DFT results

r2SCAN+rVV10 gives BaPdPtBi2 (space group P21/m) a Bi 6s orbital occupancy per atom of 1.8, a DOS-weighted average of E − EF over occupied Bi 6s states of -11.21 eV, a Bi 6p orbital occupancy per atom of 3.6 and a DOS-weighted average of E − EF over occupied Bi 6p states of -3.15 eV.

r2SCAN+rVV10 predicts that Y3AsTe2 (space group C2/m) has an Y 4d orbital occupancy per atom of 2.1, an As 4s orbital occupancy per atom of 1.5, a DOS-weighted average of E − EF over occupied As 4s states of -11.57 eV, an As 4p orbital occupancy per atom of 3.9, a DOS-weighted average of E − EF over occupied As 4p states of -3.49 eV and a Te 5s orbital occupancy per atom of 1.6.

r2SCAN gives the Pd-Ga-Al compound Pd2GaAl8 (space group C2/m) a Pd 4d orbital occupancy per atom of 9.3, a DOS-weighted average of E − EF over occupied Pd 4d states of -4.79 eV, a Ga 4s orbital occupancy per atom of 1.1, a DOS-weighted average of E − EF over occupied Ga 4s states of -6.46 eV, a Ga 4p orbital occupancy per atom of 2.2 and a DOS-weighted average of E − EF over occupied Ga 4p states of -4.40 eV.

r2SCAN+U+rVV10 gives rubidium copper iron chloride (RbCuFe2Cl8) (space group C2/m) a Cl 3p orbital occupancy per atom of 5.6 and a barycentre of the filled part of the Cl 3p band referenced to the valence band edge Ev of -3.31 eV.

r2SCAN predicts that the Ca-La-Sc compound CaLa2Sc (space group P4/mmm) has a La 5d orbital occupancy per atom of 2.6, a DOS-weighted average of E − EF over occupied La 5d states of -0.97 eV, a La 4f orbital occupancy per atom of 0.1, a DOS-weighted average of E − EF over occupied La 4f states of -0.59 eV, a Sc 3d orbital occupancy per atom of 1.6 and a DOS-weighted average of E − EF over occupied Sc 3d states of -0.84 eV.

r2SCAN gives strontium gallium germanide (SrGa2Ge2) (space group P-3m1) a Ga 4s orbital occupancy per atom of 1.1, a DOS-weighted average of E − EF over occupied Ga 4s states of -6.96 eV, a Ga 4p orbital occupancy per atom of 1.9, a DOS-weighted average of E − EF over occupied Ga 4p states of -4.35 eV, a Ge 4s orbital occupancy per atom of 1.4 and a DOS-weighted average of E − EF over occupied Ge 4s states of -8.58 eV.

r2SCAN predicts that the Nd-Pt-Sn compound NdPtSn (space group P-62m) has a Nd 5d orbital occupancy per atom of 2.2, a DOS-weighted average of E − EF over occupied Nd 5d states of -2.85 eV, a Pt 5d orbital occupancy per atom of 9.0, a DOS-weighted average of E − EF over occupied Pt 5d states of -3.67 eV, a Sn 5s orbital occupancy per atom of 1.4 and a DOS-weighted average of E − EF over occupied Sn 5s states of -7.96 eV.

r2SCAN predicts that yttrium cobalt gallium carbide (YCo2GaC) (space group Cmcm) has an Y 4d orbital occupancy per atom of 2.1, a Co 3d orbital occupancy per atom of 7.8, a DOS-weighted average of E − EF over occupied Co 3d states of -2.04 eV, a Ga 4s orbital occupancy per atom of 1.2, a DOS-weighted average of E − EF over occupied Ga 4s states of -7.06 eV and a Ga 4p orbital occupancy per atom of 2.5.

r2SCAN gives the Sr-La-In compound SrLaIn2 (space group Pmmm) an In 5p orbital occupancy per atom of 2.3 and a DOS-weighted average of E − EF over occupied In 5p states of -1.31 eV.

r2SCAN predicts that Ba2Ga5Al3 (space group Ibam) has a Ba 5p orbital occupancy per atom of 5.9, a DOS-weighted average of E − EF over occupied Ba 5p states of -13.65 eV, a Ga 4s orbital occupancy per atom of 1.1, a DOS-weighted average of E − EF over occupied Ga 4s states of -6.40 eV, a Ga 4p orbital occupancy per atom of 2.4 and a DOS-weighted average of E − EF over occupied Ga 4p states of -3.02 eV.

r2SCAN gives Pd4Ag3Bi2 (space group P-3m1) a Bi 6p orbital occupancy per atom of 3.3 and a DOS-weighted average of E − EF over occupied Bi 6p states of -3.97 eV.

r2SCAN predicts that lanthanum copper antimonide (LaCuSb) (space group P-6m2) has a La 5d orbital occupancy per atom of 2.2, a DOS-weighted average of E − EF over occupied La 5d states of -2.18 eV, a La 4f orbital occupancy per atom of 0.1, a DOS-weighted average of E − EF over occupied La 4f states of -2.10 eV, a Cu 3d orbital occupancy per atom of 9.7 and a DOS-weighted average of E − EF over occupied Cu 3d states of -3.36 eV.

r2SCAN predicts that La2Mg4NiRu (space group Amm2) has a Ru 4d orbital occupancy per atom of 7.8 and a DOS-weighted average of E − EF over occupied Ru 4d states of -1.67 eV.

r2SCAN predicts that Pt2NbGa (space group P63/mmc) has a Ga 4p orbital occupancy per atom of 2.4 and a DOS-weighted average of E − EF over occupied Ga 4p states of -4.41 eV.

r2SCAN gives the Sc-Co-Ag-Ga compound Sc2CoAgGa4 (space group Amm2) a Sc 3d orbital occupancy per atom of 1.8, a DOS-weighted average of E − EF over occupied Sc 3d states of -1.87 eV, a Co 3d orbital occupancy per atom of 8.0, a DOS-weighted average of E − EF over occupied Co 3d states of -1.37 eV, an Ag 4d orbital occupancy per atom of 9.6 and a DOS-weighted average of E − EF over occupied Ag 4d states of -6.08 eV.

r2SCAN+rVV10 predicts that C17H16N2 (space group I41) has a C 2p orbital occupancy per atom of 2.9, a barycentre of the filled part of the C 2p band referenced to the valence band edge Ev of -4.20 eV, a H 1s orbital occupancy per atom of 0.7, a barycentre of the filled part of the H 1s band referenced to the valence band edge Ev of -4.82 eV, a N 2p orbital occupancy per atom of 3.6 and a barycentre of the filled part of the N 2p band referenced to the valence band edge Ev of -2.66 eV.